Computed values

tetragonal Cd3PbSe4 (I-42m, tetragonal) by PBEsol => elastic stiffness constant C33 53.33 GPa, elastic stiffness constant C44 4.57 GPa, Poisson's ratio (Hill) 0.439, longitudinal wave speed cL in a polycrystal 3.061 km/s, polycrystalline transverse sound velocity 1.008 km/s, elastic Debye temperature θD 109.1 K